First-principles data

Task: estimate the r²SCAN+U result for barium titanium vanadium oxide (Ba2TiVO6) [I4/mmm].
Answer: AFM–PM transition temperature TN 23 K, mean-field transition temperature TMF 57 K, Curie–Weiss temperature -58 K, bandwidth of spin-wave excitations 30 meV and maximum spin wave speed c_max 18 km s⁻¹

Task: estimate the hybrid DFT (HSE06) result for the Ca–vacancy complex (Ca_Al–v_Al) in alpha-Al2O3 [R-3c] (remark: Ca_Al–v_Al(+3) can rearrange into a lower defect; the host may rearrange around Ca_Al–v_Al(+3); Ca_Al–v_Al can rearrange into a lower defect; v_Al(+3) can rearrange into a lower defect; the host may rearrange around v_Al(+3); v_Al can rearrange into a lower defect).
Answer: Eb (positive if bound) for EF at the VBM 0.62 eV

Q: What does hybrid DFT (HSE06) give for BiAs3O6 [P213]?
A: The computed lowest direct bandgap is 4.52 eV, the computed band gap in the presence of spin-orbit coupling is 3.95 eV, the mass per unit volume is 4.54 g/cm^3 and the formation energy with respect to competing phases is 81 meV atom⁻¹.

Q: What does r²SCAN+SOC give for L12 AuTi3?
A: The D(E) averaged from about 0.2 eV below to about 0.2 eV above EF is 1.476 states/eV per atom.

Q: What does DFT (r2SCAN) give for the Ba-Mg-Ga-Al compound Ba2MgGa3Al4 [P-4m2]?
A: The Drude plasma energy ħΩ_p is 3.18 eV, the square root of the mean-square Fermi velocity is 6.42 ×10⁵ m/s, the ρ·λ is 34.0 ×10⁻¹⁶ Ω m², the minimum plasma energy ħω_p is 1.43 eV, the largest principal plasma frequency is 3.76 eV and the best-axis ρλ is 25.0 ×10⁻¹⁶ Ω m².

Task: estimate the DFT (r2SCAN) result for Ba2GaSe [Cmcm].
Answer: lattice parameter along the a axis 4.779 angstrom, cell length b 27.33 angstrom, c lattice constant 4.549 angstrom, mass per unit volume 4.734 g/cm^3, ⟨dNN⟩ 3.141 angstrom and shortest Ba nearest-neighbour distance 3.282 angstrom

Q: What does DFT-PBEsol give for scandium indium aluminum nitride (ScInAlN3) [P-3m1]?
A: The ΔHf is -0.99 eV atom⁻¹.

Q: What does DFT (r2SCAN) give for the Y-Ga-Al compound Y2GaAl3 [Pmm2]?
A: The C44 is 73.2 GPa, the C55 is 79.5 GPa and the C66 is 79.9 GPa.

Q: What does DFT-PBEsol give for Sc2NiZn [P4/mmm]?
A: The atomic volume is 16.6 A^3/atom.

Task: estimate the DFT (r2SCAN) result for ruthenium hafnium silicide (Ru2HfSi) [Fm-3m] (absolute temperature 600 K).
Answer: κL 8.0 W/m-K, κL (isotopically pure) 8.5 W/m-K, lattice thermal conductivity at a grain size of 100 nm 6.3 W/m-K, lattice component of thermal diffusivity 2.9 mm²/s, constant-volume heat capacity 2.79 MJ/(m³ K) and heat-capacity-weighted mean anharmonic linewidth relative to frequency (%) 1.3

Task: estimate the r²SCAN+rVV10 result for platinum selenide (PtSe) [R-3m].
Answer: number of electrons in occupied 5d states per Pt atom 8.7, band center ε_5d − EF of occupied Pt states -3.43 eV, number of electrons in occupied 4p states per Se atom 4.2 and band center ε_4p − EF of occupied Se states -3.95 eV

Task: estimate the r²SCAN+U result for thallium cobalt scandium fluoride (TlCoScF6) [C2/m].
Answer: absolute local spin moment on Co including SOC 2.62 μB

Task: estimate the hybrid DFT (HSE06) result for zinc indium rhodium oxide (ZnInRhO4) [Imma].
Answer: computed lowest direct bandgap 2.63 eV and computed band gap in the presence of spin-orbit coupling 2.64 eV

Q: What does DFT (r2SCAN) give for strontium gallium platinum oxide (SrGa2PtO6) [R-3]?
A: The harmonic average of the effective mass of holes over crystal directions is 2.310 m_0 and the median optical transition energy E_med is 7.567 eV.

Task: estimate the r²SCAN+rVV10 result for Sb2O2BrCl [P4mm].
Answer: ΔE(VB1–VB2) 0.14 eV

Q: What does hybrid DFT (HSE06) give for calcium zinc tungsten nitride (Ca2ZnWN4) [Pmn21]?
A: The computed bandgap energy is 3.39 eV.

Q: What does r²SCAN with spin–orbit coupling give for hole-type charge carriers in lithium arsenide (Li3As) [P63/mmc] (remark: The undoped crystal's own electrons and holes change the coefficient by 10 μV/K or more up to 10¹⁸ per cm³ at 900 K, and the second set's often at heavier doping and lower temperature too. Those values hang on the gap, and on giving electrons and holes the same relaxation time. r2SCAN usually makes a gap too narrow. HSE06 gives these bands a gap of 1.08 eV)?
A: The maximum power factor divided by relaxation time at room temperature with a Seebeck coefficient magnitude of at least 100 μV/K is 5.2 ×10¹⁰ W/(m K² s).

Task: estimate the DFT (LDA) result for C6H6O7 [P212121] (under an applied pressure of 0.5 GPa).
Answer: computed lowest direct band-gap energy E_dir 4.301 eV

Q: What does DFT (r2SCAN) give for Ti4GaSnC2 [P-6m2]?
A: The C11 is 309 GPa, the C12 is 78.9 GPa, the C13 is 71.4 GPa, the C33 is 286 GPa and the C44 is 109 GPa.

Q: What does DFT (r2SCAN) give for vanadium platinum nitride (V3PtN) [Pm-3m]?
A: The CIELAB chroma is 3, the CIE 1976 lightness (L*) is 81, the a* value is 0.00, the b* value is 3, the minimum ħω_p over polarizations is 2.10 eV and the median-to-maximum ratio of the plasma frequencies along the three principal axes is 0.94.

Task: estimate the GW (G0W0@r²SCAN) result for TeSe2O6 [P21/c].
Answer: computed bandgap energy 3.32 eV

Task: estimate the r²SCAN+rVV10 with HSE06 band edges result for a missing Sb atom (v_Sb) in gallium aluminum antimonide (GaAlSb2) [I-42d] (growth conditions giving the lowest defect formation energy).
Answer: ΔEf(q = +2) with the Fermi energy at the VBM 3.16 eV, ΔEf(q = +1) with the Fermi energy at the VBM 2.54 eV, ΔEf(q = 0) with the Fermi energy at the VBM 3.16 eV, ΔEf(q = -1) with the Fermi energy at the VBM 3.57 eV, ΔEf(q = -2) with the Fermi energy at the VBM 4.43 eV and ΔEf(q = -3) with the Fermi energy at the VBM 4.95 eV

Q: What does PET-OMAD-S (machine-learned potential) give for K2CdSiSe4 [I-42m]?
A: The atomic volume is 31.4 A^3/atom.

Task: estimate the DFT (r2SCAN) result for BiPO4 [P21/m].
Answer: high-frequency edge of the phonon DOS 1164 cm^-1, highest Γ-point LO phonon wavenumber 1164 cm^-1, centroid of the phonon DOS 442 cm^-1, ΘD from the first moment of the phonon DOS 848 K, widest phononic band gap 300 cm^-1 and vibrational zero-point energy 82.2 meV atom⁻¹